Simulation summary

MACE-MPA-0 (machine-learned potential) run on Y3Ir2CuAl3 [P-62m] finished: shear modulus (VRH average) = 41.72 GPa, polycrystalline Young's modulus (Hill) = 109.5 GPa, second-order elastic constant C11 = 137.9 GPa, second-order elastic constant C12 = 64.73 GPa, second-order elastic constant C13 = 83.49 GPa, second-order elastic constant C33 = 139.8 GPa
MACE-MPA-0 (machine-learned potential) run on Pd8W [I4/mmm], constrained to the WRu8 lattice finished: shear modulus (VRH average) = 93.15 GPa, polycrystalline Young's modulus (Hill) = 251.1 GPa, second-order elastic constant C11 = 426.0 GPa, second-order elastic constant C12 = 154.4 GPa, second-order elastic constant C13 = 243.5 GPa, second-order elastic constant C33 = 343.3 GPa
PET-OMAD-S (machine-learned potential) run on chalcopyrite copper gallium sulfide finished: shear modulus (VRH average) = 33.96 GPa, polycrystalline Young's modulus (Hill) = 89.67 GPa, second-order elastic constant C11 = 110.1 GPa, second-order elastic constant C12 = 69.48 GPa, second-order elastic constant C13 = 70.04 GPa, second-order elastic constant C33 = 109.2 GPa
SevenNet-0 (machine-learned potential) run on AsC2SbTa4 [P-6m2] finished: shear modulus (VRH average) = 48.63 GPa, polycrystalline Young's modulus (Hill) = 133.9 GPa, second-order elastic constant C11 = 262.7 GPa, second-order elastic constant C12 = 163.6 GPa, second-order elastic constant C13 = 138.9 GPa, second-order elastic constant C33 = 235.0 GPa
PET-OMat-S (machine-learned potential) run on Rh4S3Sc4Te [P-43m] finished: shear modulus (VRH average) = 34.45 GPa, polycrystalline Young's modulus (Hill) = 94.14 GPa, maximum phonon frequency at Γ (simulation cell) = 287.2 cm⁻¹, energy relative to the composition-weighted average of ScRhTe and ScRhS in their F-43m forms = 33.22 meV atom⁻¹, Poisson's ratio νH in the Hill approximation = 0.366, polycrystalline P-wave velocity = 5.162 km s⁻¹
DFT (LDA) run on AlBiInP [P2221] finished: shear modulus (VRH average) = 25.87 GPa, polycrystalline Young's modulus (Hill) = 67.42 GPa, Poisson's ratio νH in the Hill approximation = 0.303, polycrystalline P-wave velocity = 3.974 km s⁻¹, aggregate shear-wave velocity VS = 2.112 km s⁻¹, θD^el = 233.3 K
MACE-MPA-0 (machine-learned potential) run on PbTa2O6 (lead metatantalate) [P4/mmm] finished: shear modulus (VRH average) = 83.39 GPa, polycrystalline Young's modulus (Hill) = 218.8 GPa, second-order elastic constant C11 = 368.4 GPa, second-order elastic constant C12 = 84.92 GPa, second-order elastic constant C13 = 125.0 GPa, second-order elastic constant C33 = 336.0 GPa
DFT-PBEsol run on MgSb2 [Cmce] finished: shear modulus (VRH average) = 20.51 GPa, polycrystalline Young's modulus (Hill) = 53.40 GPa, Poisson's ratio νH in the Hill approximation = 0.302, polycrystalline P-wave velocity = 3.681 km s⁻¹, aggregate shear-wave velocity VS = 1.960 km s⁻¹, θD^el = 215.3 K
PET-MAD-S 1.6 (machine-learned potential) run on Ag2Bi2CuFr3 [P-1], 33% unlike-species pairs, P-1 ordering finished: shear modulus (VRH average) = 5.92 GPa, polycrystalline Young's modulus (Hill) = 16.01 GPa, maximum phonon frequency at Γ (simulation cell) = 216.4 cm⁻¹, total energy with respect to the C2/m configuration with 67% unlike-atom pairs = 0.278 meV atom⁻¹, Poisson's ratio νH in the Hill approximation = 0.353, polycrystalline P-wave velocity = 1.894 km s⁻¹
MACE-MPA-0 (machine-learned potential) run on AuBiF6 [Fm-3m] finished: shear modulus (VRH average) = 8.60 GPa, polycrystalline Young's modulus (Hill) = 24.71 GPa, Poisson's ratio νH in the Hill approximation = 0.436, polycrystalline P-wave velocity = 3.863 km s⁻¹, aggregate shear-wave velocity VS = 1.301 km s⁻¹, θD^el = 159.1 K
MACE-MPA-0 (machine-learned potential) run on Al9NbTaW [Fmm2] finished: shear modulus (VRH average) = 103.8 GPa, polycrystalline Young's modulus (Hill) = 255.9 GPa, Poisson's ratio νH in the Hill approximation = 0.233, polycrystalline P-wave velocity = 6.790 km s⁻¹, aggregate shear-wave velocity VS = 4.007 km s⁻¹, θD^el = 536.0 K
SevenNet-0+D3(BJ) (machine-learned potential) run on AlBiCl6 [P312] finished: shear modulus (VRH average) = 5.32 GPa, polycrystalline Young's modulus (Hill) = 14.02 GPa, second-order elastic constant C11 = 32.79 GPa, second-order elastic constant C12 = 16.93 GPa, second-order elastic constant C13 = 2.10 GPa, second-order elastic constant C33 = 18.33 GPa
PET-OMAD-S (machine-learned potential) run on C4KNaPt2Rb2 [Cm] finished: shear modulus (VRH average) = 17.60 GPa, polycrystalline Young's modulus (Hill) = 46.36 GPa, maximum phonon frequency at Γ (simulation cell) = 1791 cm⁻¹, Poisson's ratio νH in the Hill approximation = 0.317, polycrystalline P-wave velocity = 3.728 km s⁻¹, aggregate shear-wave velocity VS = 1.930 km s⁻¹
PET-MAD-S 1.6 (machine-learned potential) run on MgSe3Zn2 [P63mc] finished: shear modulus (VRH average) = 23.70 GPa, polycrystalline Young's modulus (Hill) = 62.20 GPa, second-order elastic constant C11 = 89.17 GPa, second-order elastic constant C12 = 40.46 GPa, second-order elastic constant C13 = 33.12 GPa, second-order elastic constant C33 = 105.5 GPa
SevenNet-0 (machine-learned potential) run on NaLi2KI4 [I-42m] finished: shear modulus (VRH average) = 4.22 GPa, polycrystalline Young's modulus (Hill) = 11.20 GPa, second-order elastic constant C11 = 13.70 GPa, second-order elastic constant C12 = 8.78 GPa, second-order elastic constant C13 = 9.13 GPa, second-order elastic constant C33 = 15.26 GPa
PET-OMat-S (machine-learned potential) run on Nb4TiC5 [R-3m] finished: shear modulus (VRH average) = 161.6 GPa, polycrystalline Young's modulus (Hill) = 406.1 GPa, second-order elastic constant C11 = 485.8 GPa, second-order elastic constant C12 = 162.9 GPa, second-order elastic constant C13 = 187.7 GPa, second-order elastic constant C33 = 456.6 GPa
MACE-MPA-0 (machine-learned potential) run on GeTiZr [I4/mmm] finished: shear modulus (VRH average) = 56.99 GPa, polycrystalline Young's modulus (Hill) = 147.1 GPa, second-order elastic constant C11 = 148.1 GPa, second-order elastic constant C12 = 89.53 GPa, second-order elastic constant C13 = 85.43 GPa, second-order elastic constant C33 = 269.5 GPa
PET-OMat-S (machine-learned potential) run on Ga2Mn7O6 [C2/m] finished: shear modulus (VRH average) = 20.29 GPa, polycrystalline Young's modulus (Hill) = 53.98 GPa, Poisson's ratio νH in the Hill approximation = 0.330, polycrystalline P-wave velocity = 4.165 km s⁻¹, aggregate shear-wave velocity VS = 2.098 km s⁻¹, θD^el = 284.7 K
PET-OMAD-S (machine-learned potential) run on InAl4As4Sb [Imm2] finished: shear modulus (VRH average) = 30.81 GPa, polycrystalline Young's modulus (Hill) = 78.96 GPa, Poisson's ratio νH in the Hill approximation = 0.281, calculated Vickers hardness (empirical relation) = 4.652 GPa, polycrystalline P-wave velocity = 4.873 km s⁻¹, aggregate shear-wave velocity VS = 2.688 km s⁻¹
PET-OMAD-S (machine-learned potential) run on NbW5Mo2 [I4/mmm] finished: shear modulus (VRH average) = 103.2 GPa, polycrystalline Young's modulus (Hill) = 274.5 GPa, second-order elastic constant C11 = 416.3 GPa, second-order elastic constant C12 = 195.3 GPa, second-order elastic constant C13 = 193.6 GPa, second-order elastic constant C33 = 417.4 GPa
DFT-PBEsol run on CuNi3Ru4 [P2/m] finished: shear modulus (VRH average) = 126.2 GPa, polycrystalline Young's modulus (Hill) = 327.2 GPa, Poisson's ratio νH in the Hill approximation = 0.296, polycrystalline P-wave velocity = 6.303 km s⁻¹, aggregate shear-wave velocity VS = 3.392 km s⁻¹, θD^el = 490.0 K
SevenNet-l3i5 (machine-learned potential) run on Co4Pd3 [R-3m] finished: shear modulus (VRH average) = 64.80 GPa, polycrystalline Young's modulus (Hill) = 170.3 GPa, second-order elastic constant C11 = 273.2 GPa, second-order elastic constant C12 = 115.3 GPa, second-order elastic constant C13 = 87.37 GPa, second-order elastic constant C33 = 253.3 GPa
PET-OMat-S (machine-learned potential) run on γ′-Ni3Ti finished: shear modulus (VRH average) = 92.43 GPa, polycrystalline Young's modulus (Hill) = 239.2 GPa, relative total energy (P63/mmc phase taken as zero) = 9.30 meV atom⁻¹, Poisson's ratio νH in the Hill approximation = 0.294, polycrystalline P-wave velocity = 6.307 km s⁻¹, aggregate shear-wave velocity VS = 3.405 km s⁻¹
PET-OMAD-S (machine-learned potential) run on Al2Ru4TiW [P4/mmm] finished: shear modulus (VRH average) = 126.9 GPa, polycrystalline Young's modulus (Hill) = 322.1 GPa, second-order elastic constant C11 = 402.6 GPa, second-order elastic constant C12 = 154.9 GPa, second-order elastic constant C13 = 141.9 GPa, second-order elastic constant C33 = 410.6 GPa
PET-OMAD-S (machine-learned potential) run on SSe2Sr3 [Immm] finished: shear modulus (VRH average) = 29.00 GPa, polycrystalline Young's modulus (Hill) = 72.70 GPa, Poisson's ratio νH in the Hill approximation = 0.253, polycrystalline P-wave velocity = 4.482 km s⁻¹, aggregate shear-wave velocity VS = 2.576 km s⁻¹, θD^el = 278.3 K
PET-OMAD-S (machine-learned potential) run on AlGe3Pt4 [Pm] finished: shear modulus (VRH average) = 53.77 GPa, polycrystalline Young's modulus (Hill) = 144.9 GPa, maximum phonon frequency at Γ (simulation cell) = 341.6 cm⁻¹, Poisson's ratio νH in the Hill approximation = 0.347, polycrystalline P-wave velocity = 4.148 km s⁻¹, aggregate shear-wave velocity VS = 2.007 km s⁻¹
WC run on LiCrTe2 [P-3m1] finished: shear modulus (VRH average) = 26.96 GPa, polycrystalline Young's modulus (Hill) = 67.12 GPa, second-order elastic constant C11 = 95.08 GPa, second-order elastic constant C12 = 31.01 GPa, second-order elastic constant C13 = 28.46 GPa, second-order elastic constant C33 = 49.37 GPa
PET-MAD-S 1.6 (machine-learned potential) run on Al3NP2 [P63mc] finished: shear modulus (VRH average) = 54.79 GPa, polycrystalline Young's modulus (Hill) = 138.5 GPa, second-order elastic constant C11 = 158.3 GPa, second-order elastic constant C12 = 56.51 GPa, second-order elastic constant C13 = 59.11 GPa, second-order elastic constant C33 = 226.7 GPa
PET-OMat-S (machine-learned potential) run on HfNbSn [I4/mmm] finished: shear modulus (VRH average) = 32.64 GPa, polycrystalline Young's modulus (Hill) = 90.00 GPa, second-order elastic constant C11 = 137.9 GPa, second-order elastic constant C12 = 128.0 GPa, second-order elastic constant C13 = 85.58 GPa, second-order elastic constant C33 = 247.8 GPa
MACE-MPA-0 (machine-learned potential) run on Cd2Ge3O8 [C2/m] finished: shear modulus (VRH average) = 49.24 GPa, polycrystalline Young's modulus (Hill) = 131.9 GPa, Poisson's ratio νH in the Hill approximation = 0.340, polycrystalline P-wave velocity = 5.766 km s⁻¹, aggregate shear-wave velocity VS = 2.840 km s⁻¹, θD^el = 415.4 K
DFT-PBEsol run on HfLuO6Sb [P312] finished: shear modulus (VRH average) = 77.00 GPa, polycrystalline Young's modulus (Hill) = 198.6 GPa, second-order elastic constant C11 = 301.1 GPa, second-order elastic constant C12 = 139.2 GPa, second-order elastic constant C13 = 107.5 GPa
DFT-PBEsol run on Cd2HgMgSe4 [Pmm2] finished: shear modulus (VRH average) = 14.96 GPa, polycrystalline Young's modulus (Hill) = 40.83 GPa, Poisson's ratio νH in the Hill approximation = 0.365, polycrystalline P-wave velocity = 3.506 km s⁻¹, aggregate shear-wave velocity VS = 1.617 km s⁻¹